Ta2PuK2O7 (I4/mmm) by r²SCAN -> shortest Ta–O distance 1.85 Å, shortest Pu–O distance 2.70 Å, shortest K–O distance 2.72 Å
ZnFe14Mn (Cmmm) by r²SCAN -> NN Fe–Fe separation 2.43 Å, shortest Fe–Zn distance 2.50 Å, shortest Mn–Fe distance 2.50 Å
NaTl3V2Cl9 (C2/m) by r2SCAN+U+rVV10 -> shortest V–Cl distance 2.37 Å, shortest Na–Cl distance 2.62 Å, shortest Tl–Cl distance 3.42 Å
IrLaSrO6 (P-31c) by r²SCAN -> shortest Ir–O distance 1.90 Å, shortest La–O distance 2.39 Å, shortest Sr–O distance 2.52 Å